NaTlPaCl6 (space group P-31c) / r2SCAN+rVV10 shifted to the HSE06 gap / zero-frequency electronic refractive index: 1.70 / optical permittivity ε_opt: 2.88 / refractive index at 589 nm: 1.72 / static electronic birefringence: 0.006 / birefringence at 589 nm: 0.006 / Abbe coefficient: 40
filled skutterudite PrFe4P12 / r2SCAN / bulk modulus K: 165 GPa
MgSn2O5 (space group Cmcm), point defect Li_Mg / r2SCAN with HSE06 band edges (remark: further charges may be stable) / number of unpaired electrons in the +1 charge state: 0.00 / number of unpaired electrons in the 0 charge state: 1 / number of unpaired electrons in the -1 charge state: 0.00
HfTi3N4 (space group Cmmm) / r2SCAN / magnetic moment: 0.00 μ_B/atom
C5H11NO (space group P2_1/c) / r2SCAN+rVV10 / C 2p orbital occupancy per atom: 2.9 / occupied C 2p band center relative to the valence band maximum: -3.92 eV / H 1s orbital occupancy per atom: 0.7 / occupied H 1s band center relative to the valence band maximum: -4.55 eV / O 2p orbital occupancy per atom: 4.7 / occupied O 2p band center relative to the valence band maximum: -2.38 eV
C4H4Mo2N2O6 (space group Pbca) / r2SCAN+rVV10 / E_form: -0.92 eV per atom
La2RhIrGe2 (space group Pmc2_1) / r2SCAN / ρλ figure of merit along the worst transport axis: 26.1 ×10⁻¹⁶ Ω m²
spinel cadmium indium sulfide / a learned potential, on slabs that it relaxed and DFT didn't / average surface energy of the equilibrium crystal shape from slabs relaxed with a machine-learned potential rather than DFT: 0.70 J/m² / percentage area of the dominant form in the equilibrium habit, from slabs optimised with a machine-learned interatomic potential and not DFT: 59 % / flatness of the Wulff polyhedron based on surface slabs relaxed only with a machine-learned force field: 1 / elongation of the Wulff polyhedron based on surface slabs relaxed by a machine-learned force field instead of DFT: 1 / equilibrium morphology sphericity (slabs optimised by ML potential, not by DFT): 0.97
CaMnMo2O8 (space group I-4m2) / HSE06 / calculated band gap: 4.58 eV
LaScAs (space group P4/nmm) / MACE-MPA-0 (machine-learned potential) (remark: without LO-TO splitting) / top zone-centre optical mode: 256 cm^-1
AgTaTeO6 (space group P-31c) / r2SCAN / Fröhlich coupling constant α for electrons: 2.65 / polaron binding energy E_pol (electron): 121 meV / hole polaron coupling constant (Froehlich alpha): 3.73 / polaron binding energy Ep (holes): 195 meV / polaron-renormalised hole mass: 4.7 m0 / mean LO phonon frequency ωLO: 49 meV
Hf3PO (space group Cmcm) / PBEsol / Debye temperature from elastic constants: 349.1 K